Computed values

Crystal & Symmetry & Theory & Result & lab value \\
\hline
Ca1 Hf2 Ni9 & R-3m, No. 166 & DFT-r2SCAN & energy above hull 67 meV/atom; cohesive energy 5.03 eV/atom; states at Fermi level 0.78 per eV per atom; unenhanced Sommerfeld coefficient 22.2 mJ/(mol K²); density 9.66 g/cm³; formation energy with spin-orbit coupling -0.307 eV/atom & - \\
rock-salt ScP & - & DFT-r2SCAN & energy above hull 0.0 meV/atom; cohesive energy 5.40 eV/atom; states at Fermi level 0.10 per eV per atom; unenhanced Sommerfeld coefficient 0.48 mJ/(mol K²); density 3.35 g/cm³ & cohesive energy = 1062 kJ/mol (heats of formation), density = 3.364 g/cm³ (X-ray) \\
Ca3PdZn & P21/m & DFT-r2SCAN & energy above hull 36 meV/atom; cohesive energy 2.76 eV/atom; states at Fermi level 0.64 per eV per atom; unenhanced Sommerfeld coefficient 7.60 mJ/(mol K²); density 3.55 g/cm³ & - \\
Bi1 Cu1 O8 P2 & P2₁/m, No. 11 & r2SCAN+U & energy above hull 105 meV/atom; states at Fermi level 0.17 per eV per atom; unenhanced Sommerfeld coefficient 4.7 mJ/(mol K²); density 4.98 g/cm³; formation energy with spin-orbit coupling -1.823 eV/atom & - \\
Ir1 Sr4 Zn1 & C2/c, No. 15 & DFT-r2SCAN & energy above hull 86 meV/atom; cohesive energy 2.79 eV/atom; states at Fermi level 0.61 per eV per atom; unenhanced Sommerfeld coefficient 8.58 mJ/(mol K²); density 4.79 g/cm³; formation energy with spin-orbit coupling -0.141 eV/atom & - \\
RhIn2 & P4/mmm & DFT-r2SCAN & energy above hull 17 meV/atom; cohesive energy 3.84 eV/atom; states at Fermi level 0.46 per eV per atom; unenhanced Sommerfeld coefficient 3.21 mJ/(mol K²); density 8.72 g/cm³ & - \\
EuNiSbH & P3m1 & DFT-r2SCAN & energy above hull 0.0 meV/atom; cohesive energy 3.64 eV/atom; states at Fermi level 0.72 per eV per atom; unenhanced Sommerfeld coefficient 6.80 mJ/(mol K²); density 7.71 g/cm³; formation energy with spin-orbit coupling -0.715 eV/atom & - \\
In1 La1 Zn2 & Cmcm, No. 63 & DFT-r2SCAN & energy above hull 14 meV/atom; cohesive energy 2.81 eV/atom; states at Fermi level 0.36 per eV per atom; unenhanced Sommerfeld coefficient 3.36 mJ/(mol K²); density 7.18 g/cm³ & - \\
Ag3 Ga2 Sc4 & C2/m, No. 12 & DFT-r2SCAN & energy above hull 107 meV/atom; cohesive energy 3.75 eV/atom; states at Fermi level 0.66 per eV per atom; unenhanced Sommerfeld coefficient 14.13 mJ/(mol K²); density 6.18 g/cm³ & - \\
Ca2 Nb1 O6 Ti1 & P2₁/m, No. 11 & DFT-r2SCAN & energy above hull 18 meV/atom; cohesive energy 6.50 eV/atom; states at Fermi level 0.27 per eV per atom; unenhanced Sommerfeld coefficient 6.3 mJ/(mol K²); density 4.49 g/cm³ & - \\
Al1 Ti1 Zn2 & P4/mmm, No. 123 & DFT-r2SCAN & energy above hull 0.0 meV/atom; cohesive energy 3.16 eV/atom; states at Fermi level 0.35 per eV per atom; unenhanced Sommerfeld coefficient 3.32 mJ/(mol K²); density 5.79 g/cm³ & - \\
Co2 Ti3 Zr4 & C2/m, No. 12 & DFT-r2SCAN & energy above hull 101 meV/atom; cohesive energy 5.22 eV/atom; states at Fermi level 0.92 per eV per atom; unenhanced Sommerfeld coefficient 19.53 mJ/(mol K²); density 6.21 g/cm³ & - \\
Ge2 Ir1 La1 Rh1 & P4/nmm, No. 129 & DFT-r2SCAN & energy above hull 0.0 meV/atom; cohesive energy 5.77 eV/atom; states at Fermi level 0.57 per eV per atom; unenhanced Sommerfeld coefficient 6.70 mJ/(mol K²); density 10.29 g/cm³; formation energy with spin-orbit coupling -0.918 eV/atom & - \\
Ga20 Pd11 U4 & C2/m, No. 12 & DFT-r2SCAN & energy above hull 10 meV/atom; cohesive energy 4.11 eV/atom; states at Fermi level 0.38 per eV per atom; unenhanced Sommerfeld coefficient 31.5 mJ/(mol K²); density 9.74 g/cm³; formation energy with spin-orbit coupling -0.565 eV/atom & - \\
ScNi4Ga8 & I4/mmm & DFT-r2SCAN & energy above hull 61 meV/atom; cohesive energy 3.90 eV/atom; states at Fermi level 0.33 per eV per atom; unenhanced Sommerfeld coefficient 10.1 mJ/(mol K²); density 7.75 g/cm³ & - \\
Au2 Po1 S1 & Cm, No. 8 & r2SCAN+rVV10 & energy above hull 46 meV/atom; cohesive energy 3.29 eV/atom; states at Fermi level 0.14 per eV per atom; unenhanced Sommerfeld coefficient 1.28 mJ/(mol K²); density 10.79 g/cm³; formation energy with spin-orbit coupling 0.045 eV/atom & - \\
Ca1 Cu1 Sb2 & P4/nmm, No. 129 & DFT-r2SCAN & energy above hull 44 meV/atom; cohesive energy 3.32 eV/atom; states at Fermi level 0.40 per eV per atom; unenhanced Sommerfeld coefficient 3.72 mJ/(mol K²); density 6.00 g/cm³; formation energy with spin-orbit coupling -0.552 eV/atom & - \\
HfZr2Ni2Pd2P4 & Pm & DFT-r2SCAN & energy above hull 52 meV/atom; cohesive energy 5.50 eV/atom; states at Fermi level 0.18 per eV per atom; unenhanced Sommerfeld coefficient 4.6 mJ/(mol K²); density 7.83 g/cm³; formation energy with spin-orbit coupling -1.060 eV/atom & - \\
As1 Co1 O1 Sm1 & P4/nmm, No. 129 & DFT-r2SCAN & energy above hull 0.0 meV/atom; states at Fermi level 0.23 per eV per atom; unenhanced Sommerfeld coefficient 2.20 mJ/(mol K²); density 7.78 g/cm³; net moment without 4f moments 0.57 μB per formula unit & - \\
Ga1 Ir1 Pd1 Ti1 & I-4m2, No. 119 & DFT-r2SCAN & energy above hull 21 meV/atom; cohesive energy 5.47 eV/atom; states at Fermi level 0.15 per eV per atom; unenhanced Sommerfeld coefficient 1.36 mJ/(mol K²); density 11.93 g/cm³; formation energy with spin-orbit coupling -0.777 eV/atom & - \\
Ni6SbTe2 & I4mm & DFT-r2SCAN & energy above hull 36 meV/atom; cohesive energy 4.02 eV/atom; states at Fermi level 0.62 per eV per atom; unenhanced Sommerfeld coefficient 13.23 mJ/(mol K²); density 8.88 g/cm³; formation energy with spin-orbit coupling -0.125 eV/atom & - \\
Ga4 Y1 Zr1 & Immm, No. 71 & DFT-r2SCAN & energy above hull 62 meV/atom; cohesive energy 4.17 eV/atom; states at Fermi level 0.31 per eV per atom; unenhanced Sommerfeld coefficient 4.32 mJ/(mol K²); density 6.65 g/cm³ & - \\
Rh2B & Pnma & DFT-r2SCAN & energy above hull 83 meV/atom; cohesive energy 5.92 eV/atom; states at Fermi level 0.77 per eV per atom; unenhanced Sommerfeld coefficient 5.43 mJ/(mol K²); density 10.45 g/cm³ & - \\
Al6 Hf1 Ti1 & P4/mmm, No. 123 & DFT-r2SCAN & energy above hull 34 meV/atom; cohesive energy 4.48 eV/atom; states at Fermi level 0.47 per eV per atom; unenhanced Sommerfeld coefficient 8.80 mJ/(mol K²); density 5.00 g/cm³; formation energy with spin-orbit coupling -0.405 eV/atom & - \\